DFT-r2SCAN run on Ti12CuSn3 [Pmmm] finished: unit-cell volume (Z = 1) = 278.4 Å³
DFT-PBEsol run on ZnHgSeTe [#156] finished: unit-cell volume (4 atoms) = 113.5 Å³
DFT-PBEsol run on ZnSe [#194] finished: unit-cell volume = 73.98 Å³, number of formula units Z = 2
DFT-r2SCAN run on BaAu2Al3 [#191] finished: unit-cell volume (Z = 1) = 127.2 Å³
DFT-r2SCAN run on Ti4Ni3 [P6/mmm] finished: unit-cell volume = 94.92 Å³, number of atoms in the cell = 7
r²SCANh run on NaCu7Ga8O16 [#12] finished: unit-cell volume (Z = 2) = 701.4 Å³
optB88-vdW run on alpha-Na2B4O7 finished: unit-cell volume (Z = 4) = 584.5 Å³
DFT-r2SCAN run on W4Mo4Re3Si22 [C2/m] finished: unit-cell volume (Z = 2) = 876.5 Å³
DFT-r2SCAN run on Cd3Hg3SSe5 [#8] finished: unit-cell volume = 689.0 Å³, number of atoms in the cell = 24
DFT-PBEsol run on V5AlC2 [#187] finished: unit-cell volume = 92.15 Å³, number of formula units Z = 1
DFT-PBEsol run on VW2 [I4/mmm] finished: unit-cell volume (6 atoms) = 88.15 Å³
PET-MAD-S 1.6+D3(BJ) (machine-learned potential) run on ZrW2O8 [#12] (remark: doubtful: it relaxed to a cell whose proportions differ from the given one's by over 8%) finished: unit-cell volume = 328.4 Å³, number of formula units Z = 2, volume per atom = 14.93 Å³
EAM (force field) run on Fe6PdNi5 [#65] finished: unit-cell volume = 281.0 Å³, number of formula units Z = 2
DFT-HSE06 run on MgPb3S2Se2 [#166] finished: unit-cell volume (hexagonal axes, Z = 3) = 614.4 Å³
DFT-r2SCAN run on SiO2 [#12] finished: unit-cell volume (Z = 24) = 1359 Å³
r²SCAN+U run on GdVF6 [Fm-3m] finished: unit-cell volume = 575.0 Å³, number of formula units Z = 4
AM05 run on orthorhombic BeSiN2 finished: unit-cell volume = 133.6 Å³, number of formula units Z = 4
r²SCAN+rVV10 run on Cs2SnAs2 [#72] finished: unit-cell volume = 785.2 Å³, number of formula units Z = 4
DFT-r2SCAN run on Lu2Pb2O7 [#227] finished: unit-cell volume (Z = 8) = 1185 Å³
DFT-PBE run on Pd2TlIn2 [#164] finished: unit-cell volume = 108.2 Å³, number of atoms in the cell = 5, volume per atom = 21.65 Å³
PBE+D3 run on GaS [#186] finished: unit-cell volume = 355.0 Å³, number of atoms in the cell = 16
HSE06+D3(BJ) run on C6H2F4O2 [#14] finished: unit-cell volume = 307.6 Å³, number of atoms in the cell = 28, volume per atom = 10.99 Å³
DFT (LDA) run on Ti2RhPtGa2 [#187] finished: unit-cell volume (Z = 1) = 85.59 Å³, volume per atom = 14.26 Å³
DFT-r2SCAN run on CsNaZnH4 [#11] finished: unit-cell volume (Z = 2) = 238.1 Å³
SevenNet-l3i5 (machine-learned potential) run on CO2 [#225] finished: unit-cell volume = 88.41 Å³, number of formula units Z = 4, volume per atom = 7.367 Å³
DFT-PBE run on gray Se (remark: doubtful) finished: unit-cell volume = 88.92 Å³, number of atoms in the cell = 3
DFT-r2SCAN run on Zr3C2 [#164] finished: unit-cell volume = 78.65 Å³, number of atoms in the cell = 5, volume per atom = 15.73 Å³
vdW-DF-cx run on Mg3ZnO4 [#129] finished: unit-cell volume = 155.4 Å³, number of formula units Z = 2, volume per atom = 9.711 Å³
PET-OMAD-S+D3(BJ) (machine-learned potential) run on Li2TlGaS4 [I-4] finished: unit-cell volume = 328.7 Å³, number of formula units Z = 2, volume per atom = 20.55 Å³
r²SCAN+rVV10 run on GdAg8Hg15ZnB7Se32 [#3] finished: unit-cell volume = 1528 Å³, number of formula units Z = 1
DFT-HSE06 run on YS2 [#2] finished: unit-cell volume = 137.0 Å³, number of atoms in the cell = 6, volume per atom = 22.83 Å³
SevenNet-0 (machine-learned potential) run on IrSe2 [#136] finished: unit-cell volume (Z = 2) = 124.7 Å³